Computed values

With PBEsol, Reuss's bound at 300 K, we obtain for PrW4C4 (praseodymium tungsten carbide) in #87 a PBEsol Reuss bulk modulus K$_R$ at 300 K of 228 GPa.
With r2SCAN, from the Fermi surface, we obtain for TiNiSi-type SnPtLa an average plasma frequency of 2.98 eV.
Calculations on orthorhombic LaBN in No. 63 with PBEsol with the coupling to phonons yield a Sommerfeld coefficient of 3.55 mJ/(mol K²).
Calculations on Y2H3O in P-4m2 with r2SCAN yield an atomic volume of 12.3 Å3/atom.
Calculations on the (111) surface of platinum strained by −1% with PBE yield a d-band center relative to the Fermi level of -2.29 eV, a minimum energy change for swapping with a second-layer atom of 0.00 eV, a ΔE(OH) − ΔE$_{scaling}$(OH) of 0.33 eV, an overpotential for the oxygen reduction reaction of 0.696 V and a HER overpotential of 0.31 V.
With r2SCAN, we obtain for KLi3Hg2 in P6/mmm a net magnetic moment μ of 0.00 μ_B/atom.
With r2SCAN+rVV10, we obtain for ZnNb2S4 in Pmc21 a density of 4.83 g/cm³, an E$_{hull}$ (compound itself excluded from the hull) of 109 meV atom⁻¹ and an E$_{coh}$ per atom of 5.07 eV per atom.
With PBE, we obtain for tetragonal VNF in No. 84 a density of 4.23 g/cm³, an E$_{hull}$ (compound itself excluded from the hull) of 221 meV atom⁻¹, an E$_{coh}$ per atom of 5.52 eV per atom and a total density of states (TDOS) at E$_F$ of 0.26 per eV per atom.